{"formula": "KBeSnCl5", "sg": "C2/c, monoclinic", "xc": "r²SCAN+rVV10", "energy above the ground-state hull [meV/atom]": 65, "cohesive energy [eV atom⁻¹]": 3.49, "theoretical density [g/cc]": 2.59, "formation energy per atom including spin-orbit coupling [eV atom⁻¹]": -1.632}
{"formula": "CoV2O6·4H2O", "sg": "C2/c, monoclinic", "xc": "r²SCAN+U", "energy above the ground-state hull [meV/atom]": 8, "theoretical density [g/cc]": 2.56}
{"formula": "ZrGeTe3Se", "sg": "Cmc21", "xc": "r²SCAN+rVV10", "energy above the ground-state hull [meV/atom]": 37, "cohesive energy [eV atom⁻¹]": 4.04, "theoretical density [g/cc]": 5.97, "formation energy per atom including spin-orbit coupling [eV atom⁻¹]": -0.662}
{"formula": "C13H18N2O4S", "sg": "P-1, triclinic", "xc": "r²SCAN+rVV10", "energy above the ground-state hull [meV/atom]": 219, "cohesive energy [eV atom⁻¹]": 4.62, "theoretical density [g/cc]": 1.48}
{"formula": "NH4TlCl4", "sg": "I41/a, tetragonal", "xc": "r²SCAN+rVV10", "energy above the ground-state hull [meV/atom]": 0.0, "cohesive energy [eV atom⁻¹]": 2.98, "theoretical density [g/cc]": 3.27, "formation energy per atom including spin-orbit coupling [eV atom⁻¹]": -0.798}
{"formula": "MgRu2O6", "sg": "P42/mnm", "xc": "DFT (r2SCAN)", "energy above the ground-state hull [meV/atom]": 0.0, "cohesive energy [eV atom⁻¹]": 5.01, "theoretical density [g/cc]": 5.60}
{"formula": "NaTlZn2Br6", "sg": "C2/c, monoclinic", "xc": "r²SCAN+rVV10", "energy above the ground-state hull [meV/atom]": 47, "cohesive energy [eV atom⁻¹]": 2.69, "theoretical density [g/cc]": 4.40, "formation energy per atom including spin-orbit coupling [eV atom⁻¹]": -1.099}
{"formula": "RbAuH3", "sg": "I4/mmm, tetragonal", "xc": "DFT (r2SCAN)", "energy above the ground-state hull [meV/atom]": 4, "cohesive energy [eV atom⁻¹]": 2.48, "theoretical density [g/cc]": 5.85, "formation energy per atom including spin-orbit coupling [eV atom⁻¹]": -0.252}
{"formula": "lithium magnesium germanate", "sg": "Pmn21, orthorhombic", "xc": "DFT (r2SCAN)", "energy above the ground-state hull [meV/atom]": 0.0, "cohesive energy [eV atom⁻¹]": 4.87, "theoretical density [g/cc]": 3.38}
{"formula": "K2Hg2Te2S", "sg": "C2/m, monoclinic", "xc": "r²SCAN+rVV10", "energy above the ground-state hull [meV/atom]": 31, "cohesive energy [eV atom⁻¹]": 2.33, "theoretical density [g/cc]": 5.55, "formation energy per atom including spin-orbit coupling [eV atom⁻¹]": -0.709}
{"formula": "ZnRe2O8·4H2O", "sg": "P-1, triclinic", "xc": "r²SCAN+rVV10", "energy above the ground-state hull [meV/atom]": 0.0, "cohesive energy [eV atom⁻¹]": 4.47, "theoretical density [g/cc]": 4.21, "formation energy per atom including spin-orbit coupling [eV atom⁻¹]": -1.397, "experiment": "Zn(ReO4)2(H2O)4 (phase not stated): density 3.75 g/cm³"}
{"formula": "Tl3AgMo2O8", "sg": "P-3m1, trigonal", "xc": "DFT (r2SCAN)", "energy above the ground-state hull [meV/atom]": 0.0, "cohesive energy [eV atom⁻¹]": 4.67, "theoretical density [g/cc]": 6.97, "formation energy per atom including spin-orbit coupling [eV atom⁻¹]": -1.546}
{"formula": "BaGdCuTe2Se", "sg": "Cmcm", "xc": "r²SCAN+rVV10", "energy above the ground-state hull [meV/atom]": 0.0, "cohesive energy [eV atom⁻¹]": 4.65, "theoretical density [g/cc]": 6.61, "formation energy per atom including spin-orbit coupling [eV atom⁻¹]": -1.588}
{"formula": "manganotapiolite (manganese tantalate)", "xc": "r²SCAN+U", "energy above the ground-state hull [meV/atom]": 10, "theoretical density [g/cc]": 8.00, "formation energy per atom including spin-orbit coupling [eV atom⁻¹]": -2.989, "experiment": "MnTa2O6 (tantalite, Pbcn): density 8.1 g/cm³"}
{"formula": "CsSmP4O12", "sg": "P21/c, monoclinic", "xc": "DFT (r2SCAN)", "remark": "4f levels left out", "energy above the ground-state hull [meV/atom]": 0.0, "theoretical density [g/cc]": 3.95}
{"formula": "Sr2PaScSb4", "sg": "P2/m", "xc": "r²SCAN+rVV10", "energy above the ground-state hull [meV/atom]": 21, "cohesive energy [eV atom⁻¹]": 4.33, "theoretical density [g/cc]": 6.09, "formation energy per atom including spin-orbit coupling [eV atom⁻¹]": -1.076}
{"formula": "OsSe2Br12", "sg": "C2/m, monoclinic", "xc": "r²SCAN+rVV10", "energy above the ground-state hull [meV/atom]": 2, "cohesive energy [eV atom⁻¹]": 2.29, "theoretical density [g/cc]": 4.75, "formation energy per atom including spin-orbit coupling [eV atom⁻¹]": -0.180}
{"formula": "Ag2USb2S6", "sg": "C2/m", "xc": "DFT (r2SCAN)", "energy above the ground-state hull [meV/atom]": 56, "cohesive energy [eV atom⁻¹]": 3.72, "theoretical density [g/cc]": 5.54, "formation energy per atom including spin-orbit coupling [eV atom⁻¹]": -0.624}
{"formula": "Cs3Pb2US6", "sg": "C2/m", "xc": "r²SCAN+rVV10", "energy above the ground-state hull [meV/atom]": 0.0, "cohesive energy [eV atom⁻¹]": 4.10, "theoretical density [g/cc]": 5.61, "formation energy per atom including spin-orbit coupling [eV atom⁻¹]": -1.313}
{"formula": "BaSr2Sn3O9", "sg": "C2, monoclinic", "xc": "DFT (r2SCAN)", "energy above the ground-state hull [meV/atom]": 11, "cohesive energy [eV atom⁻¹]": 5.20, "theoretical density [g/cc]": 6.63, "formation energy per atom including spin-orbit coupling [eV atom⁻¹]": -2.459}
{"formula": "PbLuCuSeS2", "sg": "Cmcm", "xc": "DFT (r2SCAN)", "energy above the ground-state hull [meV/atom]": 48, "cohesive energy [eV atom⁻¹]": 4.46, "theoretical density [g/cc]": 7.34, "formation energy per atom including spin-orbit coupling [eV atom⁻¹]": -1.170}
{"formula": "CsLi2AcBi2", "sg": "P-3m1, trigonal", "xc": "r²SCAN+rVV10", "energy above the ground-state hull [meV/atom]": 0.0, "cohesive energy [eV atom⁻¹]": 3.01, "theoretical density [g/cc]": 6.29, "formation energy per atom including spin-orbit coupling [eV atom⁻¹]": -0.838}
{"formula": "zinc pyrovanadate", "sg": "P-1, triclinic", "xc": "DFT (r2SCAN)", "energy above the ground-state hull [meV/atom]": 13, "cohesive energy [eV atom⁻¹]": 5.16, "theoretical density [g/cc]": 4.22}
{"formula": "CeTiSbO6", "sg": "P312, trigonal", "xc": "r²SCAN+U", "energy above the ground-state hull [meV/atom]": 0.0, "theoretical density [g/cc]": 5.56}